DFT results

Task: estimate the DFT (r2SCAN) result for Er4Sc2O9 (C2/m) (remark: 4f moments left out).
Answer: net moment 0.00 μB/formula unit